Calculated properties

We ran r2SCAN on RaI2Br2 (P1) and found that its cell volume is 413.7 Å³ and its number of formula units Z is 2.

When BaSrAl4Te4Se4 (C222) is calculated with r2SCAN, the cell volume is 894.6 Å³ and the number of atoms in the cell is 28.

When Ca3Rh5As (R-3m) is calculated with r²SCAN+rVV10, the cell volume (hexagonal axes, 54 atoms) is 935.8 Å³.

We ran MACE-MPA-0 (machine-learned potential) on Ru2Co2PtSi10 (R3m) and found that its cell volume (hexagonal axes) is 653.4 Å³, its number of formula units Z is 3 and its volume per atom is 14.52 Å³.

When Ru3RhAl8 (C2/m) is calculated with MACE-MPA-0 (machine-learned potential), the cell volume is 331.2 Å³, the number of atoms in the cell is 24 and the volume per atom is 13.80 Å³.

When MnFe2Pd3 (P4/mmm) is calculated with PBEsol (remark: not the ground state), the cell volume (6 atoms) is 81.17 Å³.

We ran r2SCAN on Li2Ba2PAs (P-6m2) and found that its cell volume is 158.7 Å³ and its number of formula units Z is 1.

When UH2O4 (Cmce) is calculated with SevenNet-l3i5 (machine-learned potential), the cell volume is 307.0 Å³ and the number of atoms in the cell is 28.

When CsCuZn2Se3 (Ama2) is calculated with PBEsol, the cell volume (28 atoms) is 673.1 Å³.

We ran PBE on SnPb5S4Se2 (Cmmm) and found that its cell volume is 673.1 Å³ and its number of atoms in the cell is 24.

When GaAlN2 (R3m) is calculated with PET-OMat-S+D3(BJ) (machine-learned potential), the cell volume (hexagonal axes) is 131.6 Å³ and the number of formula units Z is 3.

We ran PBE on TiNbAl2 (I4/mmm) and found that its cell volume (8 atoms) is 131.6 Å³.

When Zr3O (Imma) is calculated with r2SCAN, the cell volume is 288.0 Å³, the number of formula units Z is 4 and the volume per atom is 18.00 Å³.

When VO2(ClO2) (C2) is calculated with r2SCAN, the cell volume (24 atoms) is 332.4 Å³ and the volume per atom is 13.85 Å³.

We ran r²SCAN+D3(BJ) on Zr3Cu4Ge2 (P-62m) and found that its cell volume (9 atoms) is 139.8 Å³ and its volume per atom is 15.53 Å³.

We ran HSE03 on Hf2TiMoN4 (P2/m) and found that its cell volume (8 atoms) is 85.11 Å³ and its volume per atom is 10.64 Å³.

We ran PBE on Li2BC2 (I4/mmm) and found that its cell volume is 98.30 Å³ and its number of formula units Z is 2.

When La2GeBr2 (C2/m) is calculated with PBEsol+D3, the cell volume (10 atoms) is 312.6 Å³.

When Ru2ZnP (P4/mmm) is calculated with PBEsol, the cell volume is 50.47 Å³, the number of formula units Z is 1 and the volume per atom is 12.62 Å³.

We ran PBEsol on SrCaNi4As4 (C2/m) and found that its cell volume is 332.1 Å³, its number of formula units Z is 2 and its volume per atom is 16.61 Å³.

We ran LDA on NaSc7Hf2N10 (R3m) and found that its cell volume (hexagonal axes) is 675.6 Å³ and its number of formula units Z is 3.

We ran PET-OMAD-S+D3(BJ) (machine-learned potential) on NaBiSSe (R3m) and found that its cell volume (hexagonal axes) is 283.0 Å³ and its number of atoms in the cell is 12.

We ran r2SCAN on TiCu3 (Pmmn) and found that its cell volume (8 atoms) is 100.8 Å³.

When IrSbS (Pmn21) is calculated with r²SCAN+rVV10, the cell volume is 115.3 Å³ and the number of formula units Z is 2.